Task: estimate the r2SCAN result for Li₄TcO₄ (space group P1̄, #2).
Answer: net moment 0.00 μB per atom

Q: What does r2SCAN give for the 193Ir Mössbauer resonance in Hf₃FeIr₂ (space group Cmmm, #65)?
A: The mean isomer shift against Ir metal is 1.51 mm/s.

Q: What does r2SCAN give for Ba₃Al₂ (space group Cmmm, #65)?
A: The field gradient Vzz (Al) is -1.64 ×10²¹ V/m², the field gradient's asymmetry (Al) is 0.57, the quadrupole coupling size (Al) is 5.81 MHz and the highest NQR line (Al) is 1.65 MHz.

Task: estimate the r2SCAN+U result for Ca₄VF₁₀ (space group C2/m, #12) (temp. 300 K).
Answer: frequency below which heat is carried in 100 nm grains (50%) 108 cm-1 and frequency below which heat is carried in 100 nm grains (90%) 268 cm-1